First-principles data

## Zn<sub>4</sub>NiAuGa<sub>2</sub> (P4/mmm)
DFT-PBEsol results
V/N: 14.7 Å³ per atom

## FeCo2Ir (P4/mmm)
DFT-r2SCAN results
V/N: 12.4 Å³ per atom

## PbFCl-type CaBrF (P4/nmm)
r²SCAN+rVV10 results
V/N: 19.8 Å³ per atom

## Gd<sub>2</sub>AgSi<sub>3</sub> (Imm2)
DFT-r2SCAN results
V/N: 20.2 Å³ per atom